DFT results

compound, space group, case, method, remark, result
MgMnCr4Se8, F-43m, -, r2SCAN shifted to the HSE06 gap, -, refractive index n (λ → ∞) 2.89; ε∞ 8.37; RI at 589 nm 3.62; lowest photon energy with direct absorption coefficient α_dir ≥ 1 μm⁻¹ 1.93 eV; calculated optical absorption onset relative to Eg 0.66 eV; lowest photon energy with direct absorption coefficient α_dir ≥ 10 μm⁻¹ 2.29 eV
Zr2CuAs, P21/m, -, r2SCAN, -, plasma frequency 3.60 eV; rms Fermi velocity ⟨v_F²⟩^(1/2) 3.69 ×10⁵ m/s; electrical resistivity times electron MFP 14.8 ×10⁻¹⁶ Ω m²; minimum plasma frequency 2.40 eV; Drude plasma energy (maximum over directions) 4.93 eV; ρλ product along the best axis 7.81 ×10⁻¹⁶ Ω m²
Zr2NbGe, P4/mmm, -, r2SCAN, -, ⟨q_Bader⟩(Zr) 0.98 e; ⟨q_Bader⟩(Nb) -0.50 e; ⟨q_Bader⟩(Ge) -1.45 e
FeRh2Al3, P4/mmm, -, HISS, -, calculated band-gap energy 0.0 eV
La2ZrO5, Pnma, at 300 K, r2SCAN, -, cutoff frequency for 50% of the phonon heat transport in 100 nm grains 75 cm^-1; cutoff frequency for 90% of the phonon heat transport in 100 nm grains 454 cm^-1
Mg17Ga12, I-43m, -, r2SCAN, -, nearest-neighbour Ga–Ga distance 2.65 Å; closest Mg–Ga contact distance 2.82 Å; nearest-neighbour Mg–Mg distance 3.05 Å
scheelite-type HoCrO4, -, -, r2SCAN+U, 4f moments left out; the magnetic order is undecided, largest local moment 0.80 Bohr magnetons; magnetic polarization J 0.00 T; magnetic energy difference ΔE = E_other − EFM (lowest-energy other order) 0.0 meV per magnetic atom
ZrZn8, I4/mmm, -, r2SCAN, -, nearest-neighbour Zn–Zn distance 2.60 Å; closest Zr–Zn contact distance 2.83 Å
BaSrHfNbO6, F-43m, -, r2SCAN, -, N(EF) 0.24 per eV per atom
InGaAs2, I-42d, arsenic self-interstitial, r2SCAN+rVV10 with HSE06 band edges, further charges may be stable, (+1/-1) defect level above the top of the valence band 0.77 eV; (+1/-1) defect level below the bottom of the conduction band 0.09 eV
Sr4Cu2O7, P21/c, at 600 K, r2SCAN, -, cubic force at classical thermal amplitudes (% of harmonic) 23; percentage contribution of four-phonon processes to the scattering of heat-carrying phonons 12; wave-like tunneling share of κL in percent 23
BiGeSbO6, P312, -, r2SCAN, -, frequency of the strongest Raman-active phonon 694 cm^-1; area fraction of the most intense Raman line in per cent 37; scattering efficiency of the strongest Raman line 150 ×10⁻⁹ per cm per sr; total Raman scattering efficiency S 410 ×10⁻⁹ per cm per sr; isotropic average of the electronic dielectric tensor 4.63